DFT results

PBEsol predicts that Co2HfSi2 (space group I4/mmm) has a conventional cell volume (Z = 2) of 129.7 Å³.
r2SCAN gives In5Ga3N8 (space group P-4) a cell volume of 221.9 Å³ and a number of formula units Z of 1.
PET-OMat-S (machine-learned potential) predicts that spinel ZnCr₂S₄ (space group Fd-3m, cubic) has a conventional cell volume of 1011 Å³, a number of atoms in the cell of 56 and a volume per atom of 18.05 Å³.
r2SCAN predicts that La₂S (space group R-3m, rhombohedral) has a unit cell volume (hexagonal axes) of 295.9 Å³ and a number of formula units Z of 3.
LDA gives Nb₃Rh (space group Pm-3n, cubic) a unit cell volume of 130.7 Å³, a number of atoms in the cell of 8 and a volume per atom of 16.34 Å³.
PET-MAD-S 1.6 (machine-learned potential) gives beta-PbF₂ a volume of the unit cell of 208.4 Å³ and a number of formula units Z of 4.
r2SCAN predicts that SnGeS₂ (space group P2₁, monoclinic) has a volume of the conventional unit cell of 203.9 Å³, a number of formula units Z of 2 and a volume per atom of 25.49 Å³.
HSEsol gives CsTaAs₂ (space group I-42d, tetragonal) a volume of the unit cell of 592.5 Å³ and a number of atoms in the cell of 16.